First-principles data

## orthorhombic Sr3LaAl3TaO12 (Amm2)
DFT-r2SCAN results
volume of the unit cell: 459.2 Å³
number of formula units Z: 2